Computed values

* SrCuSi [P6_3/mmc]: DFT (r2SCAN) width of the hyperbolic frequency range 0.78 eV, mean ε2 over 800–2500 nm (interband only, no Drude term) 17
* Sr2PdCu2 [C2/m]: DFT (r2SCAN) width of the hyperbolic frequency range 0.00 eV, mean ε2 over 800–2500 nm (interband only, no Drude term) 25